First-principles data

* Tb2CuS2O14Te2 (P-1, No. 2), 600 K: DFT-r2SCAN phonon frequency at which cumulative κ_lat reaches 50% of the total 45 1/cm, phonon frequency at which cumulative κ_lat reaches 90% of the total 318 1/cm
* baddeleyite (zirconium dioxide), Ti–vacancy complex (TiZr–VO): DFT-r2SCAN lowest calculated energy vs. the NN pair (charge +2, separation 3.61 Å) 0.46 eV, lowest calculated energy vs. the NN pair (charge +2, separation 3.75 Å) 0.50 eV, lowest calculated energy vs. the NN pair (charge +2, separation 3.96 Å) 0.52 eV, lowest calculated energy vs. the NN pair (charge +2, separation 4.31 Å) 0.38 eV, lowest calculated energy vs. the NN pair (charge +2, separation 4.57 Å) 0.44 eV, lowest calculated energy vs. the NN pair (charge +2, separation 4.81 Å) 0.49 eV
* monocalcium aluminate (CaAl2O4) (P21/m, No. 11), neutral Al vacancy (VAl), Wyckoff position 2e at (0.84, 0.25, 0.89), Al-rich limit: DFT-r2SCAN energy of formation 12.2 eV
* Ta2Se (001) on YN (100): r2SCAN+rVV10 smallest cross-interface atomic separation 3.22 Å, interfacial dipole 0.38 eV
* Be2HgCd2S5 (R3m, No. 160): RS-DDH calculated E_gap 2.2 eV
* Ga4Zn3PtSr2 (P-4m2, No. 115): PET-OMat-S (machine-learned potential) (remark: without LO-TO splitting) ω_max(Γ) 190 1/cm
* MgTa2O6 (Pbcn), interstitial Ta, in the growth that favours it most: r2SCAN with HSE06 band edges (remark: further charges may be stable) defect formation energy ΔHD,q (q = -1, EF = EV) 9.99 eV, defect formation energy ΔHD,q (q = -2, EF = EV) 15.16 eV, defect formation energy ΔHD,q (q = -3, EF = EV) 20.29 eV
* BiCaAsO6 (P312, No. 149): DFT-PBEsol lowest Γ-point phonon frequency excluding acoustic modes (imaginary reported as negative) 102.7 1/cm, ⟨ε∞⟩ 4.372, n_avg (long-wavelength limit, mean over directions) 2.091, linear birefringence (e-ray index minus o-ray index) -0.360
* ZnCu5Pd6 (Cmmm, No. 65): DFT-r2SCAN reflectance at a wavelength of 450 nm 56 %, reflectance at a wavelength of 550 nm 62 %, reflectance at a wavelength of 633 nm 63 %, reflectance at a wavelength of 650 nm 63 %
* MnPbBr4 (P2/m, No. 10), freestanding sheet, layer count 3: r2SCAN+rVV10 cleavage energy Ecl 0.2 J m-2
* BeS2 (P-421m), (001) surface: DFT-r2SCAN specific surface energy 0.0 J m-2
* GaZnPtIr (Pmmm, No. 47): DFT-r2SCAN zinc electric field gradient (Vzz) -2.79 ×10²¹ V/m², quadrupole asymmetry parameter for zinc 0.87, Zn NQCC (absolute value) 8.23 MHz, highest nuclear quadrupole resonance frequency of zinc 2.22 MHz, gallium electric field gradient (Vzz) 3.58 ×10²¹ V/m², quadrupole asymmetry parameter for gallium 0.23
* Be3CdHg2Te6 (Fdd2, No. 43): r2SCAN+rVV10 cell volume per atom 28 Å³/atom
* Ga(010) on NbN(110) (rock salt structure): r2SCAN+rVV10 interfacial separation 2.13 Å
* ordered Ta0.5Nb0.5Sn2 (I4/mcm, No. 140): DFT-r2SCAN average Bader charge of Ta 0.63 e, average Bader charge of Nb 0.62 e, average Bader charge of Sn -0.31 e
* La3AlTiS7 (P63): DFT-r2SCAN magnetic polarization J 0.084 T
* C5H5Cl2CuNO (P21/c, No. 14): DFT-HSE06 largest unsigned sphere-projected magnetic moment among copper sites 0.69 Bohr magnetons
* Hf5ZrN5 (C2/m): DFT-r2SCAN cell volume per atom 13 Å³/atom
* CsK2HoP2O8 (P-3m1, No. 164), n-type conduction: DFT-HSE06 thermoelectric power (TEP) at 900 K with doping of 1e+18 per cubic centimetre -542 uV/K, thermoelectric power (TEP) at 900 K with doping of 1e+19 per cubic centimetre -346 uV/K, thermoelectric power (TEP) at 900 K with doping of 1e+20 per cubic centimetre -168 uV/K
* BiPbNaS3 (P21/m, No. 11): r2SCAN+rVV10 mh* (11° from a*) 0.58 mₑ, effective mass of holes in the b direction 1.6 mₑ, hole effective mass at 11 degrees from the crystallographic c direction 2.2 mₑ
* Al2VTi3C2 (P3m1, No. 156): DFT-r2SCAN average Bader charge of Ti 1.43 e, average Bader charge of V 1.04 e, average Bader charge of Al -0.68 e, average Bader charge of C -1.98 e
* RhSeF (P3m1): r2SCAN+rVV10 shear modulus μ 31.9 GPa, modulus of elasticity 81.1 GPa, Poisson's ratio 0.27, density ρ 6.92 g/cc, B 47.4 GPa, universal anisotropy 2.9
* LaErO3 (Pnma): DFT-r2SCAN optical permittivity ε_opt 4.26, refractive index (RI) 2.07, birefringence magnitude 0.057, sub-bandgap reflectance 0.121, clamped-ion polarisability 9.27 Å³ per formula unit
* ScTaS4 (P2/m), sheet, 1 layer: rev-vdW-DF2 cleavage energy Ecl 0.4 J m-2